First-principles data

Q: What does HSE06 give for Sn2CuPd3 (P4/mmm, #123)?
A: The lowest zone-centre optic mode frequency (negative when imaginary) is 48.49 cm⁻¹.

Task: estimate the PET-MAD-S 1.6 (machine-learned potential) result for AlAg5 (P4/mmm, #123) (at 6 GPa).
Answer: lowest zone-centre optic mode frequency (negative when imaginary) 70.10 cm⁻¹

Q: What does PET-OMat-S (machine-learned potential) give for Sc3Na2RbSe6 (Cm, #8)?
A: The lowest zone-centre optic mode frequency (negative when imaginary) is 75.16 cm⁻¹.

Q: What does HSE06+D3 give for LaBrI2 (Cmcm, #63) (+3% biaxial strain in the (010) plane, other dimensions held)?
A: The lowest zone-centre optic mode frequency (negative when imaginary) is 41.81 cm⁻¹.

Task: estimate the r²SCAN result for cadmium(II) oxide (CdO) (R3m, #160) (+2% uniaxial strain along [0001], other dimensions held).
Answer: lowest zone-centre optic mode frequency (negative when imaginary) 46.53 cm⁻¹

Q: What does HISS give for CaMnF6 (R-3) (-1.5% uniaxial strain along [0001])?
A: The lowest zone-centre optic mode frequency (negative when imaginary) is 50.89 cm⁻¹.

Task: estimate the r²SCAN result for ordered In0.4Al0.6N (R-3m, #166) (+1% uniaxial strain along [11-20]).
Answer: lowest zone-centre optic mode frequency (negative when imaginary) 89.54 cm⁻¹, average κL at 300 K 10.54 W/m-K, in-plane (⊥ c) lattice thermal conductivity at 300 K 11.65 W/m-K, lattice thermal conductivity κL along c at 300 K 8.328 W/m-K and orientation-averaged phonon thermal conductivity at 300 K for isotopically pure material 10.55 W/m-K

Q: What does GGA-PBEsol give for AlCsTe2 (C2, #5) (on the lattice of CsGaTe2)?
A: The lowest zone-centre optic mode frequency (negative when imaginary) is 20.00 cm⁻¹, the direction-averaged optical dielectric constant is 4.354 and the direction-averaged n(0) is 2.087.

Q: What does rVV10 give for MoVS4 (Amm2, #38)?
A: The lowest zone-centre optic mode frequency (negative when imaginary) is 161.2 cm⁻¹.

Task: estimate the SevenNet-0 (machine-learned potential) result for TaLaSr2O6 (R-3, #148) (on the lattice of Ca2LaTaO6).
Answer: lowest zone-centre optic mode frequency (negative when imaginary) 17.72 cm⁻¹

Task: estimate the GGA-PBEsol result for Sc4Zn3CdSn4 (Imm2).
Answer: lowest zone-centre optic mode frequency (negative when imaginary) -33.46 cm⁻¹

Task: estimate the PET-OMAD-S (machine-learned potential) result for L10 IrNb (+0.8% biaxial strain in the (110) plane).
Answer: lowest zone-centre optic mode frequency (negative when imaginary) 145.2 cm⁻¹

Task: estimate the GGA-PBEsol result for yttrium(III) sulfide (Y2S3) (R-3, #148).
Answer: lowest zone-centre optic mode frequency (negative when imaginary) 88.60 cm⁻¹, direction-averaged optical dielectric constant 5.988, direction-averaged n(0) 2.447 and linear birefringence (e-ray index minus o-ray index) -0.136
In experiments on Y2S3 (P21/m), the refractive index is 2.61 (at 589 nm).

Task: estimate the PET-OMat-S (machine-learned potential) result for Y4Cu2ZnGa (R-3m).
Answer: lowest zone-centre optic mode frequency (negative when imaginary) 66.77 cm⁻¹

Q: What does GGA-PBEsol give for AlCu4Ti (Cmmm, #65)?
A: The lowest zone-centre optic mode frequency (negative when imaginary) is 22.15 cm⁻¹.

Q: What does MACE-MPA-0 (machine-learned potential) give for TiCuB (Cmcm)?
A: The lowest zone-centre optic mode frequency (negative when imaginary) is 137.8 cm⁻¹.

Q: What does GGA-PBEsol give for YRbS2 (P63/mmc, #194) (+1.5% biaxial strain in the (10-10) plane)?
A: The lowest zone-centre optic mode frequency (negative when imaginary) is 44.05 cm⁻¹.

Task: estimate the MACE-MPA-0 (machine-learned potential) result for AgLaBaS3 (Cmcm, #63).
Answer: lowest zone-centre optic mode frequency (negative when imaginary) 42.60 cm⁻¹

Q: What does EAM (force field) give for Fe7Co2 (P-31m, #162)?
A: The lowest zone-centre optic mode frequency (negative when imaginary) is 87.20 cm⁻¹.

Q: What does GGA-PBEsol give for Zn2Ag3Ca (Cmmm, #65)?
A: The lowest zone-centre optic mode frequency (negative when imaginary) is 62.34 cm⁻¹, the dimensionless electron–phonon coupling λel-ph is 0.409 and the electron mean free path at 300 K is 10.78 nm.

Q: What does rVV10 give for Mo2SnSe8 (P-3m1, #164)?
A: The lowest zone-centre optic mode frequency (negative when imaginary) is -34.56 cm⁻¹.

Q: What does r²SCAN give for BaSrCa2P2O (I4mm) (-0.5% uniaxial strain along [001])?
A: The lowest zone-centre optic mode frequency (negative when imaginary) is 82.09 cm⁻¹.

Q: What does HSE06+D3 give for NbSe2Br2 (C2/m, #12)?
A: The lowest zone-centre optic mode frequency (negative when imaginary) is 56.89 cm⁻¹.

Q: What does PET-OMat-S (machine-learned potential) give for MgYSn2 (P4/mmm) (+2.25% shear strain between [001] and [110])?
A: The lowest zone-centre optic mode frequency (negative when imaginary) is 80.95 cm⁻¹.

Q: What does GGA-PBEsol give for Sn3Ge5 (P-4m2) (+1.5% biaxial strain in the (110) plane, other dimensions held)?
A: The lowest zone-centre optic mode frequency (negative when imaginary) is 48.15 cm⁻¹.

Task: estimate the r²SCAN result for ordered Sc0.75Ga0.25N (I4/mmm, #139) (at 2.5 GPa).
Answer: lowest zone-centre optic mode frequency (negative when imaginary) 76.31 cm⁻¹

Q: What does r²SCAN give for Zr2N (I41/amd)?
A: The lowest zone-centre optic mode frequency (negative when imaginary) is 160.1 cm⁻¹.

Task: estimate the GFN1-xTB (tight binding) result for ordered PbSe0.8Te0.2 (C2/m, #12) (+1.5% uniaxial strain along [001]).
Answer: lowest zone-centre optic mode frequency (negative when imaginary) -60.62 cm⁻¹

Task: estimate the PET-OMat-S (machine-learned potential) result for BeCd3STe3 (R3m).
Answer: lowest zone-centre optic mode frequency (negative when imaginary) 27.11 cm⁻¹

Task: estimate the PET-OMat-S (machine-learned potential) result for AlCoIrHf (F-43m, #216).
Answer: lowest zone-centre optic mode frequency (negative when imaginary) 158.1 cm⁻¹

Q: What does HSE06 give for ordered Ag2MgIn0.5Ga0.5 (P4/mmm, #123)?
A: The lowest zone-centre optic mode frequency (negative when imaginary) is 17.25 cm⁻¹.

Q: What does HSE06+D3(BJ) give for tantalum(IV) sulfide (TaS2) (R-3m, #166) (-1.6% uniaxial strain along [1-100])?
A: The lowest zone-centre optic mode frequency (negative when imaginary) is 239.8 cm⁻¹.